{"compound": "Ni2SnP", "space_group": "Pnma", "method": "r2SCAN meta-GGA", "bulk modulus [GPa]": 140}